formula & space group & functional & splitting between the top valence band and the next same-spin band [eV] \\
\hline
Cu3Fe4CmO12 & Im-3 & r2SCAN+U & 0.00 \\
CeMoF6 & P312 & r2SCAN+U & 1.33 \\
BaCoBr4 & I41/amd & r2SCAN+U+rVV10 & 0.01 \\
Bi2(O2)F6 & P21/c & DFT-r2SCAN & 0.00 \\
Gd(OH)Se & P21/m & DFT-r2SCAN & 0.19 \\
AcCrPoO6 & P-31c & DFT-r2SCAN & 0.00 \\
Rb2YPuO4 & P2/m & DFT-r2SCAN & 0.02 \\
MnCr2NbO8 & Cmmm & r2SCAN+U & 0.20 \\
Fr3Pu2Cl8 & P-1 & r2SCAN+rVV10 & 0.39 \\
CeTiF7 & P21 & r2SCAN+U & 0.00 \\
MnSbO4 & Pnc2 & r2SCAN+U & 0.17 \\
Ag2HgIrF8 & P2/m & DFT-r2SCAN & 0.05 \\